With r2SCAN+U shifted to the HSE06 gap, we obtain for Fe10OF19 in Amm2, orthorhombic a theoretical absorption edge offset above Eg of 1.33 eV, a direct-transition absorption onset at α = 10 × 10⁴ cm⁻¹ of 5.88 eV, a direct optical absorption coefficient α at λ = 589 nm of 0.099 per μm and a photovoltaic efficiency limit of a 0.5 μm film from direct optical transitions of 5.8 %. With r2SCAN+rVV10, we obtain for TiAl(101) on C(0001) (graphite structure) (remark: this method failed its lab check) an interface separation energy of 0.54 J m⁻², an adhesion energy Wad (capped at twice the metal's surface energy) of 0.54 J m⁻² and an equilibrium wetting angle θeq of 138 deg. With r2SCAN meta-GGA, we obtain for BaV2O4(SeO3)2·H2O in P2_1/c, monoclinic a splitting of the top two valence bands of 0.00 eV. Calculations on Nb2BP in P6_3/mmc, hexagonal with r2SCAN meta-GGA yield a CIELAB lightness L* of 74, an a* of 1, a b* value of 0.00 and a chroma C* of 1. With r2SCAN meta-GGA, we obtain for YAsS in I4/mmm, tetragonal a shear elastic modulus of 60.5 GPa, a tensile modulus of 149 GPa, a negative ratio of transverse to axial strain of 0.23, a theoretical density of 5.22 g/cm3, a bulk modulus B of 92.0 GPa and an A^U of 0.39. Calculations on CrP2 (chromium diphosphide) in C2/m, monoclinic with HSE06 hybrid DFT yield a theoretical band gap Eg of 0.00 eV. With MACE-MPA-0 (machine-learned potential), we obtain for BaCaMnCoO5 in I4/mmm, tetragonal (-1% uniaxial deformation along [001]) a mean atomic volume of 13.1 Å³/atom. Calculations on ordered Hf0.25Zr0.25Ti0.5TaGe in Amm2, orthorhombic with DFT (PBEsol) yield a D(E) averaged from about 0.4 eV below to about 0.4 eV above EF of 0.556 states/eV per atom and a largest normal-mode wavenumber at the simulation cell's Brillouin-zone center of 270.9 cm⁻¹. With r2SCAN+rVV10, we obtain for PbHfI6 in C2/m, monoclinic an E_exfol of 13.3 meV/Å^2, an exfoliation energy of 88 meV/atom, an ionization potential of the 2D sheet of 6.40 eV and a single-layer electron affinity of 4.00 eV. Calculations on Sr2CuOsO6 in I4/m, tetragonal with r2SCAN meta-GGA yield a shear elastic modulus of 51.8 GPa, a tensile modulus of 138 GPa, a negative ratio of transverse to axial strain of 0.33, a theoretical density of 7.11 g/cm3, a bulk modulus B of 135 GPa and an A^U of 0.53. With r2SCAN meta-GGA, we obtain for Bi2SiO5 in Cmc21 a single-axis rms displacement u_rms (Bi, 0 K) of 0.032 Å, a single-axis rms displacement u_rms (Si, 0 K) of 0.041 Å and a single-axis rms displacement u_rms (O, 0 K) of 0.061 Å. With r2SCAN meta-GGA, we obtain for a Sr2BN2Cl(201) slab in Pnma, orthorhombic (top layer Cl, then Sr) a γ_surf of 0.57 J m⁻².